{"compound": "scheelite-type strontium tungstate", "system": "uniaxially strained by -0.75% along [110]", "method": "SOGGA", "computed minimum direct band gap [eV]": 4.479}